First-principles data

Q: What does DFT-PBEsol give for LuSbO4 (P2/c)?
A: The average Sb-site bond length (4 nearest neighbors) is 1.982 Å.